At the PBE level, Na3Li5Se4 [P-43m] shows a static dielectric constant of 10.

According to PBEsol, BeWO4 (beryllium tungstate) [F-43m, no. 216] has a static dielectric constant of 4.